DFT results

LaNiAuGa2 (space group P4/nmm)
functional: r²SCAN
unit cell volume (10 atoms): 189.8 Å³

CsMnBr3 (space group P63/mmc)
functional: SevenNet-l3i5 (machine-learned potential)
remark: not the ground state
volume of the conventional unit cell: 349.9 Å³
number of formula units Z: 2

ordered Sc$_{0.5}$Al$_{0.5}$N (space group P$\bar{4}$m2, #115)
functional: AM05
unit cell volume: 49.24 Å³
number of atoms in the cell: 4

Ni2GeSi (space group Pmc21)
functional: GGA-PBEsol
volume of the conventional unit cell: 99.80 Å³
number of formula units Z: 2

ordered MgSb$_{0.5}$As$_{1.5}$ (space group Cmc2$_1$, #36)
functional: HSE
volume of the unit cell (24 atoms): 660.7 Å³

Ni$_2$MnGa (space group Fm$\bar{3}$m, #225)
functional: PBE+D3
volume of the unit cell (16 atoms): 189.0 Å³

Ca3W2P6 (space group I4/mmm)
functional: GGA-PBEsol
volume of the unit cell (Z = 2): 478.9 Å³

Li$_2$CrH$_4$ (space group Pbam, #55)
functional: r²SCAN
conventional cell volume (Z = 2): 112.1 Å³

YCr2Mo5O12 (space group R3)
functional: r²SCAN+U
volume of the unit cell (hexagonal axes): 705.0 Å³
number of atoms in the cell: 60
volume per atom: 11.75 Å³

Zn$_3$P$_2$ (space group Ia$\bar{3}$, #206)
functional: r²SCAN
unit cell volume (80 atoms): 1458 Å³
volume per atom: 18.23 Å³

FeSc$_2$TaS$_6$ (space group Imma, #74)
functional: r²SCAN+rVV10
unit cell volume (80 atoms): 1629 Å³
volume per atom: 20.36 Å³

Ba$_2$Cu$_2$NbF$_{12}$ (space group P$\bar{1}$, #2)
functional: r²SCAN+U
unit cell volume: 238.3 Å³
number of atoms in the cell: 17

BiSbTe$_3$ (space group C2/m, #12)
functional: PBE+D3(BJ)
volume of the conventional unit cell (20 atoms): 651.3 Å³

MgFeTiO$_4$ (space group P4$_1$, #76)
functional: r²SCAN+U
unit cell volume (Z = 4): 309.1 Å³
volume per atom: 11.04 Å³

GeClI (space group Pnma)
functional: rVV10
cell volume (12 atoms): 367.2 Å³

Ba$_6$ScPbO$_2$ (space group Fm$\bar{3}$m, #225)
functional: LDA
unit-cell volume (Z = 4): 1243 Å³

Mg$_2$PdCd (space group Fm$\bar{3}$m, #225)
functional: r²SCAN
cell volume V (16 atoms): 285.3 Å³

SiSeS (space group P21)
functional: r²SCAN+D4
unit cell volume: 299.6 Å³
number of atoms in the cell: 12

PdS$_2$F (space group C222$_1$, #20)
functional: MS-PBEl
cell volume V (Z = 4): 270.3 Å³

BSiPN$_4$ (space group R3, #146)
functional: HSE
volume of the conventional unit cell (hexagonal axes, Z = 3): 244.3 Å³
volume per atom: 11.63 Å³

Cd₃SSeTe (space group P3m1)
functional: GGA-PBEsol
cell volume (6 atoms): 173.6 Å³
volume per atom: 28.94 Å³

Y$_3$Zr$_2$TiN$_6$ (space group C2/m, #12)
functional: r²SCAN
unit-cell volume (Z = 2): 305.3 Å³
volume per atom: 12.72 Å³

Zr$_3$RuN$_4$ (space group P$\bar{6}$m2, #187)
functional: GGA-PBE
unit-cell volume (8 atoms): 93.08 Å³

TiMoCo$_6$ (space group P$\bar{6}$m2, #187)
functional: GGA-PBE
cell volume V (8 atoms): 91.40 Å³